Simulation summary

r²SCAN gives H₂LuO₂S₂Y (Pm) (biaxially strained by -1.2% in the (001) plane) a largest O–ligand distance in the first coordination shell of 0.973 Å and a strain along the (001) plane normal of 1.036 %.